Q: What does PBE+D4 give for wurtzite cadmium sulphide (P63mc)?
A: The unit-cell volume is 100.9 Å³, the number of atoms in the cell is 4 and the volume per atom is 25.23 Å³.

Q: What does LDA give for Pt3Ru (P4/mmm)?
A: The unit-cell volume is 57.22 Å³ and the number of formula units Z is 1.

Q: What does optB86b-vdW give for 2H-molybdenum ditelluride (P63/mmc)?
A: The unit-cell volume (Z = 2) is 152.0 Å³.

Task: estimate the PBE result for ZrWO5 (I4mm).
Answer: unit-cell volume 278.9 Å³ and number of atoms in the cell 14

Q: What does PBEsol give for B3BiAsSb (P3m1)?
A: The unit-cell volume (6 atoms) is 102.8 Å³ and the volume per atom is 17.13 Å³.

Task: estimate the PBEsol result for MoCrTa4Ti4 (P-1).
Answer: unit-cell volume (10 atoms) 162.2 Å³

Task: estimate the PET-OMAD-S (machine-learned potential) result for simple cubic antimony.
Answer: unit-cell volume 28.68 Å³ and number of atoms in the cell 1

Task: estimate the PBE result for diniobium carbide (P-3m1).
Answer: unit-cell volume 42.41 Å³, number of atoms in the cell 3 and volume per atom 14.14 Å³